Simulation summary

Sc4Mg3Co2 in No. 10 | DFT (r2SCAN) | resistivity–mean free path product along the worst axis 35.5 ×10⁻¹⁶ Ω m²
triclinic copper(II) tungstate in No. 2 | MS2 | ΔEf -1.64 eV atom⁻¹ [experiment: formation enthalpy = -1105 kJ/mol, or -1.9088 eV/atom (298 K)]
Pnnm chromium tetraboride (101) covered by Pm-3m HfIr3(100) | r2SCAN+rVV10 | work per unit area to separate the interface into two free surfaces 5.27 J m⁻² | shortest film–substrate distance 2.17 Å | work function difference (film minus the substrate) -0.419 eV
Ca2PdAl12 in No. 125 | DFT (r2SCAN) | average Ca Bader charge 1.34 e
BeCdHgSe3 in No. 156 | PET-OMat-S (machine-learned potential) | mean atomic volume 25.8 Å^3/atom
Cs2LiAs in Cmcm | r2SCAN+rVV10 | electron effective mass 0.24 m0
Ag2TiF7 in C2/c | DFT (r2SCAN) | electron effective mass 31.00 m0
Ru4RhAg in No. 187 | DFT (r2SCAN) | crystallographic density Dx 12.02 g/cm^3 | average nearest-neighbor distance 2.609 Å | a 2.717 Å | unit-cell parameter c 13.29 Å | mean distance between the silver site and the 12 closest atoms 2.809 Å
ZnGa2Te3S in P1 | r2SCAN+rVV10 | B/G 1.65 | speed of longitudinal sound waves 3.70 km s⁻¹ | shear wave velocity 2.14 km s⁻¹ | Debye velocity 2.37 km s⁻¹ | θD 234 K | minimum lattice thermal conductivity 0.48 W m-1 K-1
In5Ga2As2Sb5 in No. 160, at 2 GPa | PET-OMat-S (machine-learned potential) | mean atomic volume 31.3 Å^3/atom
C15 TiCo2 | TPSS (remark: doubtful: it includes the strain energy of another functional's geometry) | ΔEf -0.29 eV atom⁻¹
Sn2(OH)2Cl6·5H2O in No. 15 | r2SCAN+rVV10 | computed smallest same-k valence-to-conduction gap with SOC 4.07 eV
CaNiAgGe2 in No. 119 | DFT (r2SCAN) | resistivity–mean free path product along the worst axis 12.7 ×10⁻¹⁶ Ω m²
TlCuPu2Se4 in Cmcm | hybrid DFT (HSE06) | computed Eg (direct) 1.40 eV
PbCl2-type barium chloride | r2SCAN+rVV10 | band gap pressure coefficient -48.7 meV/GPa | computed V(dE_g/dV) 1.76 eV | computed direct-gap volume deformation potential aV 1.76 eV | K 36.2 GPa [experiment: bulk modulus = 47.2 GPa]
Cmcm YGe3(010) on F-43m ZnS(110) | r2SCAN+rVV10 with HSE06 band edges (remark: this method failed a lab check: a barrier's change between two metals on one substrate) | n-type SBH 1.25 eV | p-type SBH 2.15 eV